DFT results

According to r2SCAN+rVV10, a Ti2CCl2 contact to 1L-GeS has an unrelaxed work of adhesion of 0.276 J/m2, an interlayer distance of 3.197 Å, a WF of the contact of 4.625 eV and a sheet-induced vacuum level shift of 0.105 eV.
According to r2SCAN+rVV10 with HSE06 band edges, a substitutional Sb impurity at the Se site (SbSe) in AgGaP2Se6 in P-31c, No. 163 has a zero-phonon line for hole capture in charge state -1 of 1.06 eV, a reorganization energy for hole capture by the q = -1 defect of 0.48 eV, a mean phonon energy E_ph for capture of a hole by the -1 charge state of 11 meV, a lower limit on the Huang–Rhys factor for hole capture by a center of charge -1 of 43.8, a classical barrier ΔE_b for non-radiative hole capture in the -1 charge state of 0.18 eV and a luminescence peak if a centre of charge -1 captures a hole radiatively of 0.58 eV.
At the v2-sregTM level, Ca2N2Br in C2/c, No. 15 (remark: doubtful: the average over energy may be far from the value at the Fermi level itself, and can even change the other way) shows a near-Fermi-level density of states (DOS, window half-width ≈ 0.2 eV) of 0.393 states/eV per atom.
At the r²SCAN level, polar lithium osmate (calculated at 300 K) shows a cubic anharmonicity of the forces at classical thermal amplitudes as a percentage of the harmonic term of 16, a percentage share of four-phonon interactions in the scattering of heat-conducting phonons of 8 and an off-diagonal contribution to lattice thermal conductivity in percent of 2.